Computed values

Task: estimate the strained cells' levels (r²SCAN, without spin-orbit coupling) result for BeCd3S4 (I-42m).
Answer: deformation potential E_def of the valence band 1.3 eV

Q: What does strained cells' levels (r²SCAN, without spin-orbit coupling) give for AgCuAsP3 (P21) (temperature: 600, bands: hse06, carriers: holes, doping: 19)?
A: The deformation potential E_def of the valence band is 2.6 eV.

Q: What does strained cells' levels (r²SCAN, without spin-orbit coupling) give for In4S3 (Pnnm) (temperature: 600, bands: hse06, carriers: holes, doping: 19)?
A: The deformation potential E_def of the valence band is 2.7 eV.

Task: estimate the strained cells' levels (r²SCAN, without spin-orbit coupling) result for SbSe2 (Cmc21).
Answer: deformation potential E_def of the valence band 1.8 eV